First-principles data

1. SnGeSi2H2 (P3m1): r²SCAN+rVV10 conventional cell volume 111.6 Å³, number of formula units Z 1
2. Fe2Al (I4/mcm): SevenNet-l3i5 (machine-learned potential) unit cell volume 158.5 Å³, number of formula units Z 4
3. InGa4P4Sb (No. 160): PET-OMAD-S (machine-learned potential) unit cell volume (hexagonal axes, 30 atoms) 680.8 Å³
4. CdSiAsP (I212121): r2SCAN meta-GGA cell volume V 360.0 Å³, number of atoms in the cell 16
5. Ga4N3As (No. 8): r2SCAN meta-GGA cell volume (Z = 2) 221.7 Å³
6. InGaN2 (No. 26): DFT (PBEsol) cell volume 106.0 Å³, number of formula units Z 2, volume per atom 13.24 Å³
7. LiBaCl3 (No. 221): SevenNet-0+D3(BJ) (machine-learned potential) conventional cell volume 114.9 Å³, number of formula units Z 1
8. Si2CGe (No. 122): GFN1-xTB (tight binding) cell volume V 257.7 Å³, number of formula units Z 4
9. Cu2As (No. 129): DFT (PBE) cell volume 87.01 Å³, number of atoms in the cell 6
10. NaMoAs2 (No. 187): r²SCAN+rVV10 conventional cell volume (4 atoms) 75.64 Å³
11. In3GaP2Bi2 (No. 38): MACE-MPA-0 (machine-learned potential) volume of the unit cell 499.6 Å³, number of formula units Z 2, volume per atom 31.23 Å³
12. TiV5Sn2O2 (Amm2): DFT (PBEsol) unit cell volume (20 atoms) 271.9 Å³, volume per atom 13.59 Å³
13. NbZn16 (No. 63): r2SCAN meta-GGA cell volume V 986.0 Å³, number of atoms in the cell 68
14. Sr4Cu2N (No. 139): r2SCAN meta-GGA unit cell volume (Z = 2) 410.9 Å³
15. Hf3CN2 (No. 10): PET-OMAD-S (machine-learned potential) volume of the unit cell 139.8 Å³, number of atoms in the cell 12
16. Ba3InGe (No. 12): r2SCAN meta-GGA cell volume 803.4 Å³, number of formula units Z 4